First-principles data

Calculations on L10 PdNi with PET-OMat-S (machine-learned potential) yield a unit cell volume (2 atoms) of 26.34 Å³. With DFT (PBEsol), we obtain for PdMoO4 in P2/c, monoclinic a unit cell volume (Z = 2) of 133.7 Å³. Calculations on Rb2KIF6 in P-1, triclinic with r2SCAN meta-GGA yield a volume of the conventional unit cell (10 atoms) of 202.6 Å³. With DFT (PBEsol), we obtain for CaNiSb2 in P4/nmm, tetragonal a volume of the conventional unit cell (8 atoms) of 179.4 Å³. Calculations on calcium pyrotantalate in C2/m, monoclinic with MACE-MPA-0+D3(BJ) (machine-learned potential) yield a conventional cell volume of 355.4 Å³, a number of formula units Z of 2 and a volume per atom of 16.15 Å³. With r2SCAN meta-GGA, we obtain for Nb2Sn in Cmcm, orthorhombic a cell volume (Z = 4) of 231.6 Å³. With r2SCAN meta-GGA, we obtain for Ca2Au4Zn3 in Cmce, orthorhombic a cell volume V (36 atoms) of 695.9 Å³ and a volume per atom of 19.33 Å³. Calculations on skutterudite LaOs4Sb12 with BEEF-vdW yield a volume of the unit cell (34 atoms) of 851.7 Å³. Calculations on Li2IrPt in R-3m with r²SCAN+rVV10 yield a cell volume (hexagonal axes, Z = 3) of 159.1 Å³ and a volume per atom of 13.26 Å³. Calculations on Cd2Mg5Hg3S8TeSe in Pm, monoclinic with MACE-MPA-0 (machine-learned potential) yield a unit cell volume of 527.8 Å³ and a number of formula units Z of 1. Calculations on palladium(II) oxychloride in I41/amd, tetragonal with r2SCAN meta-GGA yield a cell volume (Z = 4) of 400.6 Å³. With WC, we obtain for Mg4HfGeO8 in F-43m, cubic a unit cell volume of 613.0 Å³ and a number of atoms in the cell of 56. Calculations on HgAsP in R3m, rhombohedral with DFT (PBEsol) yield a cell volume (hexagonal axes, 9 atoms) of 214.1 Å³ and a volume per atom of 23.79 Å³. With r2SCAN meta-GGA, we obtain for Ti2Co5NiAl4 in I4/mmm, tetragonal a cell volume of 286.2 Å³ and a number of atoms in the cell of 24. Calculations on K4ZnBi2 in R-3m, rhombohedral with SCAN+rVV10 yield a unit cell volume (hexagonal axes, 21 atoms) of 911.1 Å³ and a volume per atom of 43.39 Å³. With PET-OMAD-S (machine-learned potential), we obtain for CsKS in R-3m, rhombohedral a unit-cell volume (hexagonal axes, Z = 6) of 682.3 Å³ and a volume per atom of 37.91 Å³. Calculations on TbCu2Ge2 in I4/mmm with r2SCAN meta-GGA yield a cell volume of 166.8 Å³, a number of atoms in the cell of 10 and a volume per atom of 16.68 Å³. Calculations on MgY2MnB in P4/mmm with HSE06 hybrid DFT yield a unit cell volume (5 atoms) of 112.8 Å³. With BEEF-vdW, we obtain for NbMoN in Pmn21, orthorhombic a cell volume V (6 atoms) of 77.61 Å³ and a volume per atom of 12.94 Å³. Calculations on CuAuO3 in Cc, monoclinic with r2SCAN meta-GGA yield a unit cell volume of 230.8 Å³ and a number of atoms in the cell of 20. Calculations on Fe7Co8Sn in Pm-3m with r2SCAN meta-GGA yield a volume of the unit cell of 191.0 Å³ and a number of formula units Z of 1. With r2SCAN meta-GGA, we obtain for rock salt tin(II) telluride in Fm-3m, cubic a volume of the unit cell of 258.3 Å³ and a number of atoms in the cell of 8. With PET-OMat-S (machine-learned potential), we obtain for AgGaS2 in P3m1 a volume of the unit cell of 77.81 Å³ and a number of formula units Z of 1. Calculations on TiNbTaC3 in Imm2, orthorhombic with SevenNet-l3i5 (machine-learned potential) yield a cell volume (12 atoms) of 131.6 Å³ and a volume per atom of 10.97 Å³. Calculations on CoAu3AgCd3 in P4mm, tetragonal with DFT (PBE) yield a cell volume V (8 atoms) of 145.2 Å³. Calculations on Ba2LaNbO6 in C2/m, monoclinic with DFT (PBEsol) yield a cell volume V (20 atoms) of 318.2 Å³. Calculations on Mn2As3O10 in P21/m, monoclinic with PBE+U yield a volume of the unit cell of 420.0 Å³ and a number of atoms in the cell of 30. With DFT (PBEsol), we obtain for TaVO5 in P21/m, monoclinic a volume of the conventional unit cell of 179.3 Å³ and a number of atoms in the cell of 14. Calculations on Pt5Al6 in Immm, orthorhombic with MACE-MPA-0 (machine-learned potential) yield a volume of the unit cell (Z = 2) of 336.5 Å³. With PBE+D3(BJ), we obtain for NaCl-type barium telluride a cell volume V (8 atoms) of 339.4 Å³ and a volume per atom of 42.42 Å³. With MACE-MPA-0+D3(BJ) (machine-learned potential), we obtain for Na3ReO4 in Imm2 a cell volume V of 255.0 Å³, a number of atoms in the cell of 16 and a volume per atom of 15.94 Å³. With r²SCAN+D3(BJ), we obtain for HfTaTi2Se8 in C2/m a volume of the unit cell of 545.0 Å³ and a number of formula units Z of 2.